InSn<sub>2</sub>F<sub>5</sub> [#2], gap: G0W0, wavelength: 589, thickness: 500
functional: G₀W₀@r2SCAN
calculated G0W0 band gap to which the spectrum is shifted: 4.76 eV

Sr<sub>2</sub>BN<sub>2</sub>Cl [#62], gap: G0W0, wavelength: 589, thickness: 500
functional: G₀W₀@r2SCAN
calculated G0W0 band gap to which the spectrum is shifted: 4.72 eV

AlTiTaO6 [P-421m]
functional: G₀W₀@r2SCAN
calculated G0W0 band gap to which the spectrum is shifted: 4.27 eV
calculated G0W0 band gap: 4.27 eV